Simulation summary

Calculations on K$_{2}$LiAlH$_{6}$ (potassium lithium aluminum hydride) (space group No. 166) with r2SCAN yield a 298 K rms displacement ⟨u_c²⟩^(1/2) of hydrogen atoms of 0.163 Å and an rms displacement of H perpendicular to c at 298 K of 0.164 Å. Calculations on MnHfAs$_{2}$O$_{8}$ (space group No. 119) with r2SCAN+U yield a 298 K rms displacement ⟨u_c²⟩^(1/2) of manganese atoms of 0.075 Å, an rms displacement of Mn perpendicular to c at 298 K of 0.076 Å, a 298 K rms displacement ⟨u_c²⟩^(1/2) of hafnium atoms of 0.054 Å, an rms displacement of Hf perpendicular to c at 298 K of 0.061 Å, a 298 K rms displacement ⟨u_c²⟩^(1/2) of arsenic atoms of 0.052 Å and an rms displacement of As perpendicular to c at 298 K of 0.065 Å. Calculations on orthorhombic tin(II) sulfide (space group No. 62) with r2SCAN+rVV10 yield an rms displacement of Sn along the a axis at 298 K of 0.122 Å, an RMS atomic displacement (Sn, b axis, 298 K) of 0.110 Å, a 298 K rms displacement ⟨u_c²⟩^(1/2) of tin atoms of 0.132 Å, an rms displacement of S along the a axis at 298 K of 0.117 Å, an RMS atomic displacement (S, b axis, 298 K) of 0.106 Å and a 298 K rms displacement ⟨u_c²⟩^(1/2) of sulfur atoms of 0.124 Å. Calculations on TaBaSbO$_{6}$ (space group No. 163) with r2SCAN yield a 298 K rms displacement ⟨u_c²⟩^(1/2) of barium atoms of 0.083 Å, an rms displacement of Ba perpendicular to c at 298 K of 0.113 Å, a 298 K rms displacement ⟨u_c²⟩^(1/2) of tantalum atoms of 0.103 Å, an rms displacement of Ta perpendicular to c at 298 K of 0.071 Å, a 298 K rms displacement ⟨u_c²⟩^(1/2) of antimony atoms of 0.086 Å and an rms displacement of Sb perpendicular to c at 298 K of 0.071 Å. With r2SCAN, we obtain for rankinite (tricalcium disilicate) an rms displacement of O along the a axis at 298 K of 0.098 Å, an RMS atomic displacement (O, b axis, 298 K) of 0.089 Å and a 298 K rms displacement ⟨u_c²⟩^(1/2) of oxygen atoms of 0.095 Å. With r2SCAN+rVV10, we obtain for 1T-ZrS2 (space group P-3m1) a 298 K rms displacement ⟨u_c²⟩^(1/2) of zirconium atoms of 0.141 Å, an rms displacement of Zr perpendicular to c at 298 K of 0.080 Å, a 298 K rms displacement ⟨u_c²⟩^(1/2) of sulfur atoms of 0.111 Å and an rms displacement of S perpendicular to c at 298 K of 0.091 Å. Calculations on magnesium orthogermanate (Mg$_{2}$GeO$_{4}$) (space group No. 62) with r2SCAN yield an rms displacement of O along the a axis at 298 K of 0.077 Å, an RMS atomic displacement (O, b axis, 298 K) of 0.076 Å and a 298 K rms displacement ⟨u_c²⟩^(1/2) of oxygen atoms of 0.069 Å. With r2SCAN+U, we obtain for SnNbMoO$_{6}$ (tin niobium molybdenum oxide) (space group No. 102) a 298 K rms displacement ⟨u_c²⟩^(1/2) of tin atoms of 0.052 Å, an rms displacement of Sn perpendicular to c at 298 K of 0.061 Å, a 298 K rms displacement ⟨u_c²⟩^(1/2) of niobium atoms of 0.053 Å, an rms displacement of Nb perpendicular to c at 298 K of 0.062 Å, a 298 K rms displacement ⟨u_c²⟩^(1/2) of molybdenum atoms of 0.051 Å and an rms displacement of Mo perpendicular to c at 298 K of 0.056 Å. With r2SCAN, we obtain for BaAg$_{2}$S$_{2}$ (barium silver sulfide) (space group No. 164) a 298 K rms displacement ⟨u_c²⟩^(1/2) of silver atoms of 0.142 Å, an rms displacement of Ag perpendicular to c at 298 K of 0.164 Å, a 298 K rms displacement ⟨u_c²⟩^(1/2) of barium atoms of 0.108 Å, an rms displacement of Ba perpendicular to c at 298 K of 0.099 Å, a 298 K rms displacement ⟨u_c²⟩^(1/2) of sulfur atoms of 0.105 Å and an rms displacement of S perpendicular to c at 298 K of 0.106 Å. Calculations on Cs2LiAl3F12 (space group R-3m) with r2SCAN yield a 298 K rms displacement ⟨u_c²⟩^(1/2) of cesium atoms of 0.128 Å, an rms displacement of Cs perpendicular to c at 298 K of 0.154 Å, a 298 K rms displacement ⟨u_c²⟩^(1/2) of lithium atoms of 0.127 Å, an rms displacement of Li perpendicular to c at 298 K of 0.130 Å, a 298 K rms displacement ⟨u_c²⟩^(1/2) of aluminum atoms of 0.088 Å and an rms displacement of Al perpendicular to c at 298 K of 0.074 Å. With r2SCAN, we obtain for gallium antimonate (GaSbO$_{4}$) (space group No. 14) an rms displacement of O along the a axis at 298 K of 0.070 Å, an RMS atomic displacement (O, b axis, 298 K) of 0.074 Å and a 298 K rms displacement ⟨u_c²⟩^(1/2) of oxygen atoms of 0.071 Å. With r2SCAN+rVV10, we obtain for Ga$_{2}$Cu$_{2}$Te$_{3}$Se (space group No. 5) an rms displacement of Te along the a axis at 298 K of 0.100 Å, an RMS atomic displacement (Te, b axis, 298 K) of 0.099 Å, a 298 K rms displacement ⟨u_c²⟩^(1/2) of tellurium atoms of 0.099 Å, an rms displacement of Se along the a axis at 298 K of 0.097 Å, an RMS atomic displacement (Se, b axis, 298 K) of 0.099 Å and a 298 K rms displacement ⟨u_c²⟩^(1/2) of selenium atoms of 0.100 Å. With r2SCAN, we obtain for NaP$_{4}$N$_{7}$ (space group No. 15) an rms displacement of Na along the a axis at 298 K of 0.110 Å, an RMS atomic displacement (Na, b axis, 298 K) of 0.117 Å, a 298 K rms displacement ⟨u_c²⟩^(1/2) of sodium atoms of 0.112 Å, an rms displacement of P along the a axis at 298 K of 0.056 Å, an RMS atomic displacement (P, b axis, 298 K) of 0.054 Å and a 298 K rms displacement ⟨u_c²⟩^(1/2) of phosphorus atoms of 0.052 Å. With r2SCAN, we obtain for hexagonal perovskite Ru$_{2}$TmBa$_{3}$O$_{9}$ a 298 K rms displacement ⟨u_c²⟩^(1/2) of barium atoms of 0.096 Å, an rms displacement of Ba perpendicular to c at 298 K of 0.085 Å, a 298 K rms displacement ⟨u_c²⟩^(1/2) of thulium atoms of 0.057 Å, an rms displacement of Tm perpendicular to c at 298 K of 0.060 Å, a 298 K rms displacement ⟨u_c²⟩^(1/2) of ruthenium atoms of 0.055 Å and an rms displacement of Ru perpendicular to c at 298 K of 0.057 Å. With r2SCAN+rVV10, we obtain for KErS$_{2}$ (potassium erbium sulfide) (space group No. 166) a 298 K rms displacement ⟨u_c²⟩^(1/2) of potassium atoms of 0.106 Å, an rms displacement of K perpendicular to c at 298 K of 0.121 Å, a 298 K rms displacement ⟨u_c²⟩^(1/2) of erbium atoms of 0.091 Å, an rms displacement of Er perpendicular to c at 298 K of 0.079 Å, a 298 K rms displacement ⟨u_c²⟩^(1/2) of sulfur atoms of 0.090 Å and an rms displacement of S perpendicular to c at 298 K of 0.087 Å. Calculations on potassium yttrium diphosphate (KYP$_{2}$O$_{7}$) (space group No. 14) with r2SCAN yield an rms displacement of P along the a axis at 298 K of 0.099 Å, an RMS atomic displacement (P, b axis, 298 K) of 0.091 Å, a 298 K rms displacement ⟨u_c²⟩^(1/2) of phosphorus atoms of 0.098 Å, an rms displacement of O along the a axis at 298 K of 0.130 Å, an RMS atomic displacement (O, b axis, 298 K) of 0.129 Å and a 298 K rms displacement ⟨u_c²⟩^(1/2) of oxygen atoms of 0.139 Å.